FePd4Pt4 in I4/mmm; r2SCAN; net magnetic moment 6.76 μB per formula unit